Calculated properties

PBEsol+DMFT run on BiNiPd6 in P4/mmm, -2% uniaxial deformation along [001] finished: largest screened d-shell local moment in the paramagnetic phase = 0.792 μ_B, maximum equal-time d-shell moment = 1.048 μ_B
the study of doping limits (r²SCAN, against HSE06's band edges) run on Lu6Ge4O17 in P2/c finished: n-type pinning energy below the CBM = 1.17 eV, p-type pinning level E_pin − E_VBM = 0.99 eV
r²SCAN run on PbZnY in P63/mmc finished: average volume per atom = 24.1 Å³ per atom
HSE06 + SOC run on delafossite CuLaO2 in R-3m, conduction electrons finished: Seebeck coefficient S at T = 600 K and doping concentration 1e+18 cm⁻³ = -651 μV K⁻¹, Seebeck coefficient S at T = 600 K and doping concentration 1e+19 cm⁻³ = -453 μV K⁻¹, Seebeck coefficient S at T = 600 K and doping concentration 1e+20 cm⁻³ = -259 μV K⁻¹, Seebeck coefficient S at T = 600 K and doping concentration 1e+21 cm⁻³ = -97 μV K⁻¹
r²SCAN+U run on Np3LaCs4O12 in I4/mmm finished: average volume per atom = 17.4 Å³ per atom
r²SCAN + SOC run on CuYSrTeS2 in Cmcm, p-type conduction (remark: The undoped crystal's own electrons and holes change the coefficient by 10 μV/K or more up to 10¹⁸ per cm³ at 900 K, and the second set's often at heavier doping and lower temperature too. Those values hang on the gap, and on giving electrons and holes the same relaxation time. r2SCAN usually makes a gap too narrow. HSE06 gives these bands a gap of 1.42 eV) finished: Seebeck coefficient S at T = 600 K and doping concentration 1e+18 cm⁻³ = 593 μV K⁻¹, Seebeck coefficient S at T = 600 K and doping concentration 1e+19 cm⁻³ = 395 μV K⁻¹, Seebeck coefficient S at T = 600 K and doping concentration 1e+20 cm⁻³ = 198 μV K⁻¹, Seebeck coefficient S at T = 600 K and doping concentration 1e+21 cm⁻³ = 44 μV K⁻¹
r²SCAN run on K2MgSe2O6 in R-3m finished: rms atomic displacement of potassium per Cartesian direction at 0 K = 0.063 angstrom, rms atomic displacement of magnesium per Cartesian direction at 0 K = 0.053 angstrom, rms atomic displacement of selenium per Cartesian direction at 0 K = 0.039 angstrom, rms atomic displacement of oxygen per Cartesian direction at 0 K = 0.064 angstrom
r²SCAN+U run on MoNbMnO6 in P42nm finished: mean Bader charge on manganese atoms = 1.64 e, mean Bader charge on niobium atoms = 2.88 e, mean Bader charge on molybdenum atoms = 2.66 e, mean Bader charge on oxygen atoms = -1.20 e
r²SCAN run on GaCa3As3 in Pnma, at T = 600 K finished: κL along a in a single 100 nm grain = 0.81 W m⁻¹ K⁻¹, κL along b in a single 100 nm grain = 1.4 W m⁻¹ K⁻¹, intragranular κ_lat along the c axis (grain size 100 nm) = 0.69 W m⁻¹ K⁻¹
r²SCAN run on KLiMgS2 in I-4m2 finished: ρ_calc = 2.017 g cm⁻³, mean distance to the closest neighbouring atom = 2.653 angstrom, cell length a = 4.082 angstrom, c-axis length = 13.29 angstrom, mean distance between the potassium site and the 20 closest atoms = 3.777 angstrom
a learned potential run on a-Si21.1Ta8.2Sc6.4O48.2N16.1 finished: volumetric mass density = 4.087 g cm⁻³, number of atoms per unit volume = 73.154 atoms/nm³, average coordination number of the cations = 4.560
r²SCAN run on SnEuSbO6 in P312, at T = 300 K finished: 50% quantile of the κL-weighted phonon frequency distribution for a 100 nm grain size = 82 cm⁻¹, 90% quantile of the κL-weighted phonon frequency distribution for a 100 nm grain size = 271 cm⁻¹
PBEsol run on Sr2CuPd3P4 in P-4m2, -3% biaxial strain in the (001) plane (remark: doubtful) finished: DOS within ~0.2 eV of EF = 0.307 states/eV per atom, strain energy = 14.03 meV atom⁻¹
r²SCAN+rVV10 run on Sc4C3(110) [I-43d] grown on Li2Se(110) [Fm-3m] finished: minimum interfacial distance = 2.08 angstrom
r²SCAN with HSE06's shift run on amorphous Hf53Al19Nb17Zr11 oxide (remark: a learned potential made the glass) finished: calculated Tauc bandgap Eg = 4.459 eV, n(633 nm) = 2.069
r²SCAN run on Sc2TiAuN in P4/mmm finished: ε2^inter(3 eV) = 11, ε2^inter(5 eV) = 8.1
r²SCAN run on ZnTl3Rb3F8 in R-3m finished: energy above hull (E_hull) = 71 meV atom⁻¹, E_coh per atom = 3.53 eV per atom, ρ_calc = 5.56 g cm⁻³, SOC-corrected formation energy = -2.360 eV per atom
r²SCAN run on NbIn in P4/mmm finished: ρ_calc = 8.87 g cm⁻³, ΔE vs. competing phases = 87 meV atom⁻¹, E_coh per atom = 4.44 eV per atom, total DOS at the Fermi energy = 0.58 per eV per atom
r²SCAN run on In2ZrMg in P4/mmm finished: elastic stiffness constant C11 = 147 GPa, elastic stiffness constant C12 = 36.4 GPa, elastic stiffness constant C13 = 52.0 GPa, elastic stiffness constant C33 = 151 GPa, elastic stiffness constant C44 = 55.6 GPa, elastic stiffness constant C66 = 56.3 GPa
PBEsol run on CrZn13O14 in P1 finished: shear modulus G = 34 GPa, elastic modulus (E) = 93 GPa
r²SCAN run on ordered AuIn0.5Ga0.5S2 in I-4 finished: average volume per atom = 22.6 Å³ per atom
r²SCAN run on Rh4ZrMg3 in P4/mmm finished: formation enthalpy = -0.71 eV per atom
HSE06 run on TaAlO4 in I-4m2 finished: calculated VBM–CBM gap = 3.78 eV
HSE06 run on Bi2Ca3Li3Sb in P-62m finished: calculated VBM–CBM gap = 1.40 eV